- MgHgSi2P4 [I-4, tetragonal]: PBEsol volume of the unit cell (16 atoms) 332.8 Å³
- Sc2NbVO7 [Cm, monoclinic]: PET-OMat-S (machine-learned potential) volume of the unit cell (Z = 2) 310.8 Å³
- CeNiSb2 [P4/nmm]: PBEsol volume of the unit cell 175.4 Å³, number of atoms in the cell 8
- CrRh2S4 [Fd-3m, cubic]: PBEsol volume of the unit cell 929.0 Å³, number of formula units Z 8
- CaO2 [Immm, orthorhombic]: MACE-MPA-0 (machine-learned potential) volume of the unit cell 78.81 Å³, number of atoms in the cell 6
- Rb2FeF6 [I4/mmm, tetragonal]: PBE volume of the unit cell (Z = 2) 334.4 Å³, volume per atom 18.58 Å³
- YScTa2O8 [I-4]: PBEsol volume of the unit cell (Z = 2) 273.8 Å³, volume per atom 11.41 Å³
- Mo2CoNi [Pmmm]: r2SCAN volume of the unit cell (Z = 1) 51.92 Å³